First-principles data

Compound; Space group; Theory; Remark; Result
LiGaS2; Amm2; r²SCAN; -; "cell volume V 636.2 Å³; number of atoms in the cell 32"
Al2 C2 W1; P6_3/mmc; HSE06; -; "volume of the conventional unit cell 115.7 Å³; number of formula units Z 2"
N3 Nb2 Ta1; Cm; PBEsol; -; volume of the conventional unit cell (12 atoms) 127.8 Å³
AsS2; C2; PET-OMat-S+D3(BJ) (machine-learned potential); -; conventional cell volume (Z = 8) 525.9 Å³
Cu1 Lu1 O2; P6_3/mmc; optB88-vdW+U; -; "cell volume 117.4 Å³; number of formula units Z 2"
InGa4P3Sb2; Imm2; N12; -; "unit cell volume 481.0 Å³; number of formula units Z 2"
WMoN2; P-3m1; PET-MAD-S 1.6 (machine-learned potential); doubtful: the cells may differ in a second way, such as a distortion that only some of them made, so their differences needn't come from the stated change; "unit-cell volume 39.93 Å³; number of atoms in the cell 4"
Ge2 Pd2 Y1; I4/mmm; r²SCAN; -; "volume of the unit cell (10 atoms) 181.9 Å³; volume per atom 18.19 Å³"